Computed values

crystal  space group  functional  powder d_eff [pm/V]  maximum second-order NLO coefficient d for co-polarized fundamental and SH waves [pm/V]  Miller's delta [pm/V]
Ca2LaTaO6  Pc, No. 7  DFT-r2SCAN  1.80  2.76  0.060